DFT results

We ran GLLB-SC on HfS3 (space group No. 11) (ε_[100] = +3%, uniaxial) and found that its conduction-band effective mass is 0.62 m_0.
When Tl4CdI6 (space group P4/mnc) is calculated with r2SCAN+rVV10, the conduction-band effective mass is 0.35 m_0.
When La3BiTe6 (space group No. 36) is calculated with r2SCAN+rVV10, the conduction-band effective mass is 0.56 m_0.
We ran DFT-r2SCAN on Na2PtTeO6 (space group P-31c) and found that its conduction-band effective mass is 2.00 m_0.
When YAl2CNO (space group No. 166) is calculated with DFT-PBEsol (remark: doubtful: the gap is so narrow that the bands may be inverted), the conduction-band effective mass is 0.34 m_0.
When ordered Rb0.5Na0.5HgBr3 (space group No. 148) is calculated with r2SCAN+rVV10, the conduction-band effective mass is 0.57 m_0.
When YSc2InN4 (space group No. 139) is calculated with DFT-PBEsol, the conduction-band effective mass is 0.30 m_0.
We ran DFT (LDA) on Sc4GeO8 (space group No. 12) and found that its conduction-band effective mass is 0.84 m_0.
When ordered Mg0.5Hg0.5S (space group No. 8) is calculated with DFT-r2SCAN, the conduction-band effective mass is 0.21 m_0.
When SbPoCl (space group No. 156) is calculated with r2SCAN+rVV10, the conduction-band effective mass is 0.13 m_0.
We ran r2SCAN+rVV10 on Ca2ThNpAs4 (space group No. 10) and found that its conduction-band effective mass is 2.70 m_0.
We ran r2SCAN+U on FeSbO4 (space group No. 119) and found that its conduction-band effective mass is 0.58 m_0.
When C2As2F12N2Te4 (space group No. 14) (under an applied pressure of 4 GPa) is calculated with r2SCAN+D3(BJ), the conduction-band effective mass is 1.07 m_0.
When Ba2Si3O8 (space group P21) (+1.5% biaxial strain in the (001) plane) is calculated with DFT-PBEsol, the conduction-band effective mass is 0.45 m_0.
When ZrMoWO8 (space group Cm) (at 3 GPa) is calculated with revTPSS, the conduction-band effective mass is 1.09 m_0.
When Ba2GeO4 (space group No. 40) is calculated with DFT (LDA), the conduction-band effective mass is 0.39 m_0.